Computed values

DFT-r2SCAN run on YSc₂Au₄Zn (space group R3̄m) finished: negative ratio of transverse to axial strain = 0.40, ρ = 10.9 g/cm3, bulk modulus (K) = 92.0 GPa